| crystal | space group | system | theory | remark | result |
|---|---|---|---|---|---|
| zinc-blende gallium arsenide | #216 | (Si_{Ga}–Si_{Ga}) defect complex | HSE06 | - | binding energy (positive if they attract) (Si_Ga(+1) + Si_Ga(+1) → Si_Ga–Si_Ga(+2)) -0.31 eV |
| SrSnN2 | I-42d | - | r²SCAN | - | electron Frohlich coupling 0.859; electron polaron binding 47 meV; electron polaron mass 0.30 m_e; hole Frohlich coupling 1.77; hole polaron binding 100 meV; hole polaron mass 1.6 m_e |
| Mg8PdZn2 | #12 | - | r²SCAN | - | quadrupole coupling size (Zn) 6.16 MHz; highest NQR line (Zn) 1.74 MHz |
| BaYAlTiO6 | #8 | - | r²SCAN | - | calculated band gap 2.56 eV |
| Si2Te2I | #2 | - | HSE12 | doubtful: the cells may differ in a second way, such as a distortion that only some of them made, so their differences needn't come from the stated change | calculated smallest direct gap 2.748 eV |
| Sc4RhCo2Hg | #166 | - | r2SCAN+rVV10 | - | net moment 0.26 μB/atom |
| YScSi2O7 | C2 | - | r²SCAN | - | hole mass (at 5° from [10−1]) 1.7 m_e; hole mass (across that direction) 4.2 m_e |
| β-LiSn | - | - | r²SCAN | - | density of states within about 0.4 eV of the Fermi level 0.243 states/eV per atom |
| MnCo3Ga2 | #65 | - | r²SCAN | - | states at the Fermi level 0.44 per eV per atom |
| olivine-type lithium cobalt arsenate | - | - | r2SCAN+U | - | rms displacement at 298 K (As, a) 0.070 Å; rms displacement at 298 K (As, b) 0.072 Å; rms displacement at 298 K (As, c) 0.064 Å; rms displacement at 298 K (O, a) 0.094 Å; rms displacement at 298 K (O, b) 0.094 Å; rms displacement at 298 K (O, c) 0.083 Å |
| monolayer Mo0.75W0.25S2 stacked on monolayer MoTe2 | - | - | r2SCAN+rVV10 with HSE06 band edges | - | electron barrier from the lower sheet into the upper -0.311 eV |
| WMn2B4 | #71 | - | r²SCAN | - | resistivity times mean free path along worst axis 14.6 ×10⁻¹⁶ Ω m²; spin polarisation of current -16 % |